First-principles data

Formula; Symmetry; Theory; Result
Pd2Pt3In; Fddd; DFT (r2SCAN); volume of the unit cell (48 atoms) 755.5 Å³
BaHg2ZnSe4; I222; r²SCAN+rVV10; volume of the unit cell (Z = 2) 447.0 Å³